We ran r2SCAN+rVV10 on the (001) face of K2CoCr4O14·2H2O (space group P-1) and found that its surface electron affinity χ from a semilocal functional is 5.07 eV and its VBM depth below vacuum (semi-local functional) is 6.25 eV. We ran HSE06 on Al_Si–Co_i in Si and found that its binding energy of the complex for Fermi energy at the valence band edge (positive = bound) is 0.67 eV, its binding energy of the complex for Fermi energy at mid-gap (positive = bound) is 0.67 eV, its binding energy of the complex for Fermi energy at the conduction band edge (positive = bound) is 0.61 eV and its binding energy of the complex for neutral defects (positive = bound) is 1.76 eV. When austinite (CaZn(AsO4)(OH)) is calculated with r2SCAN, the principal EFG component V_zz at the As site is 3.09 ×10²¹ V/m², the electric field gradient asymmetry η at the arsenic nucleus is 0.98, the magnitude of e²qQ/h at the As site is 23.3 MHz and the highest As NQR frequency is 13.3 MHz. We ran r2SCAN with spin–orbit coupling on ordered CdTe0.75Se0.25 (space group P-43m) and found that its r2SCAN band gap with spin-orbit coupling is 0.84 eV. When SnGe3O8 (space group Immm) is calculated with optB88-vdW, the mixing energy relative to GeO2 and SnO2 in the P42/mnm structure is 38.07 meV per atom. We ran r2SCAN+U on Li4Zn(PO4)2 (space group P21/c) and found that its ΔE_f is -2.55 eV per atom. When InAlPAs (space group P-4m2) is calculated with PBEsol, the average volume per atom is 24.0 Å^3/atom. We ran HSE06 on ScAuAg (space group I4mm) (-2% uniaxial strain along [110]) and found that its D(E) averaged from about 0.2 eV below to about 0.2 eV above E_F is 0.275 states/eV per atom, its Fermi-surface average of v_F is 6.821 10⁵ m/s, its E(ε) − E(0) is 4.639 meV per atom and its axial stress under uniaxial loading (tensile positive) is -4.038 GPa. We ran r2SCAN with HSE06 band edges on Sn_Bi in BiTa7O19 (space group P-6c2) (in the growth regime where the defect forms most readily) and found that its defect formation energy ΔH_D,q (q = +1, E_F = E_V) is -1.53 eV, its defect formation energy ΔH_D,q (q = 0, E_F = E_V) is 1.38 eV and its defect formation energy ΔH_D,q (q = -1, E_F = E_V) is 3.38 eV. When AgCuHgSnS4 (space group I-4) is calculated with r2SCAN, the shortest Cu–S bond length is 2.29 Å, the shortest Sn–S bond length is 2.44 Å, the shortest Ag–S bond length is 2.55 Å and the shortest Hg–S bond length is 2.59 Å. We ran r2SCAN on Ca3Pt2 (space group P-3m1) and found that its ε_1 at 633 nm is -0.98 and its imaginary part of the dielectric function at 633 nm is 6.5. When K5PaF9 (space group Cmc2_1) is calculated with r2SCAN, the shortest Pa–F bond length is 2.27 Å and the shortest K–F bond length is 2.59 Å. When PuF5 (space group I4/m) (temperature: 300 K) is calculated with r2SCAN+rVV10, the 3rd-order/2nd-order force ratio in percent for thermal displacements with classical statistics is 18, the four-phonon percentage of the total scattering rate of heat-carrying phonons is 26 and the Wigner coherence term as a percentage of total κ_L is 15. When TiGeTe4 (space group Cmc2_1) is calculated with r2SCAN+rVV10, the titanium 3d occupation number per atom is 2.9, the Ti 3d-band center vs. VBM (occupied states) is -1.99 eV, the germanium 4s occupation number per atom is 1.6, the Ge 4s-band center vs. VBM (occupied states) is -8.30 eV, the germanium 4p occupation number per atom is 2.5 and the tellurium 5s occupation number per atom is 1.8. When amorphous Si84C9O7 (at.%, ρ = 2.411 g/cm³) is calculated with r2SCAN with HSE06's shift (remark: a learned potential made the glass; this method failed a lab check: refractive index), the refractive index at 633 nm is 3.992. We ran PBEsol on Mg2ZnCu3 (space group R-3m) and found that its frequency of the lowest Γ-point optical mode (negative values denote imaginary frequencies) is 107.0 cm^-1, its phonon resistivity ρ_ph perpendicular to c at room temperature is 5.201 μΩ-cm, its e-ph resistivity at room temperature (I ∥ c) is 4.001 μΩ-cm, its total EPC strength λ is 0.241 and its conduction-electron mean free path at room temperature is 19.71 nm. When Rb2Hf3OF12 (space group R-3m) is calculated with r2SCAN, the rigidity modulus is 37.3 GPa, the E-modulus is 94.1 GPa, the Poisson's ratio ν is 0.26, the density is 6.20 g cm⁻³, the bulk modulus (K) is 58.9 GPa and the universal anisotropy index (5G_V/G_R + K_V/K_R − 6) is 1.3. We ran r2SCAN+rVV10 with HSE06 band edges on TaSe3 (10-2) [P2_1/m] deposited on ZnSnP2 (110) [I-42d] (remark: this method failed a lab check: a barrier's change between two metals on one substrate) and found that its electron barrier height is 1.36 eV and its hole barrier height is 0.36 eV. When the (010) face of fergusonite NdNbO4 is calculated with r2SCAN (remark: 4f levels left out), the VBM depth below vacuum is 7.36 eV. When Y4PoTe5 (space group Cm) is calculated with HSE06, the calculated direct gap E_g^dir is 1.73 eV and the calculated E_g^SOC is 0.58 eV. We ran HSE06 on the (11-20) face of FePd3 (space group R-3m) (d_slab = 8.2 Å) (remark: doubtful: the cells may be in different spin or electronic states, so their differences needn't come from the stated change) and found that its vacuum work function is 4.50 eV. We ran r2SCAN+rVV10 on HfSeS in bilayer form and found that its out-of-plane interlayer force constant per unit area is 58.1 GPa/nm, its interfacial shear stiffness is 16.3 GPa/nm and its van der Waals gap (nucleus to nucleus) is 3.08 Å. When the (001) face of RbSb (space group P2_12_12_1) (d_slab = 12.7 Å) is calculated with r2SCAN, the CBM depth below vacuum is 1.16 eV. When CoCrSe4 (space group P2/m) is calculated with r2SCAN with spin–orbit coupling, the net spin magnetization is 0.27 T. We ran r2SCAN+rVV10 on the BiOF (001) [P4/nmm]/Sr3BiN (100) [Pm-3m] interface and found that its interfacial work of separation is 0.911 J/m^2, its smallest cross-interface atomic separation is 2.11 Å and its interface dipole Δ is 2.07 eV. When Sc3RuC4 (space group C2/m) is calculated with r2SCAN, the elastic stiffness constant C11 is 380 GPa, the elastic stiffness constant C12 is 134 GPa, the elastic stiffness constant C13 is 86.4 GPa, the elastic stiffness constant C22 is 405 GPa, the elastic stiffness constant C23 is 136 GPa and the elastic stiffness constant C33 is 276 GPa. When MgSn3Zn2O6 (space group Pmm2) is calculated with TASK, the calculated largest eigenvalue gap in the neighborhood of the Fermi level is 1.484 eV and the calculated electronic gap between occupied and empty levels is 1.484 eV. We ran HSE06 on ordered Pt5In0.5Ga0.5 (space group C2/m) and found that its D(E) averaged from about 0.4 eV below to about 0.4 eV above E_F is 0.628 states/eV per atom and its mixing energy relative to Pt5In and Pt5Ga in the Cmmm structure is 7.649 meV per atom. When MnGaSi (space group I4/mmm) is calculated with r2SCAN, the B_0 is 153 GPa. When NiPS4 (space group P-1) is calculated with r2SCAN+rVV10, the avg. on-site spring constant k of Ni is 230 N/m, the avg. on-site spring constant k of P is 366 N/m and the avg. on-site spring constant k of S is 166 N/m. We ran r2SCAN on Ni5InAs (space group P4/mmm) and found that its magnitude of e²qQ/h at the As site is 28.2 MHz and its highest As NQR frequency is 14.1 MHz. We ran r2SCAN on Sc3Ga5 (space group Cmcm) and found that its density of states at the Fermi energy is 0.45 per eV per atom.